Calculated properties

LuNbSi (space group P4/nmm, No. 129) was studied in PET-MAD-S 1.6 (machine-learned potential), where its unit cell volume equals 117.3 Å³ and its number of formula units Z equals 2.
magnesium hexafluorotitanate (space group Fm-3m, No. 225) was studied in mBEEF, where its unit cell volume equals 452.9 Å³ and its number of formula units Z equals 4.